Simulation summary

Task: estimate the r²SCAN result for Ba2Pt4CuSb3 (space group P-4m2).
Answer: magnetic moment 0.00 μB/formula unit

Q: What does r²SCAN give for CN3Zr4 (space group I4/mmm)?
A: The magnetic moment is 0.00 μB/formula unit.

Task: estimate the r²SCAN result for the cobalt niobium oxide CoNbO3 (space group R-3).
Answer: total spin moment 0.00 μB/formula unit

Task: estimate the r²SCAN result for Cu2MgO4 (space group I41/a).
Answer: total magnetic moment per formula unit 0.00 μ_B

Task: estimate the revPBE+D3 result for infinite-layer LaNiO2 (remark: in its own antiferromagnetic order).
Answer: net magnetic moment 0.00 μB per formula unit

Q: What does r²SCAN give for Li14MnN5 (space group Cmcm)?
A: The total spin moment is 0.00 μB per formula unit.

Task: estimate the r2SCAN+rVV10 result for the barium vanadium nitride Ba2VN3 (space group P-1).
Answer: magnetic moment per formula unit 0.00 μB

Q: What does PBEsol give for Ni5AuIn2 intermetallic (space group I4/mmm)?
A: The total spin moment per formula unit is 0.37 μB.

Task: estimate the r²SCAN result for Ta6GeBi (space group P-1).
Answer: net magnetic moment 0.00 μB per formula unit

Q: What does r²SCAN give for the rhenium phosphide ReP3 (space group Pnma)?
A: The total magnetic moment is 0.00 μB/formula unit.

Q: What does r²SCAN give for MoPdAg2 intermetallic (space group P2/m)?
A: The magnetic moment is 0.00 μB/formula unit.

Task: estimate the PBEsol result for alpha-Sr2VO4 (space group I4/mmm) (remark: other calculations of this phase find no net moment).
Answer: total spin moment per formula unit 0.82 μB

Q: What does r²SCAN give for the lithium manganese phosphide LiMnP (space group Imma)?
A: The total spin moment is 0.00 μB per formula unit.

Task: estimate the r2SCAN+rVV10 result for the cesium copper americium sulfide CsCuAmS3 (space group Cmcm).
Answer: magnetic moment 5.00 μB/formula unit

Task: estimate the r²SCAN result for TiGaSn intermetallic (space group I4/mmm).
Answer: total spin moment per formula unit 0.00 μB

Task: estimate the r²SCAN result for EuPtGe3 (space group I4mm) (remark: other calculations of this phase find no net moment).
Answer: total magnetic moment 6.76 μB per formula unit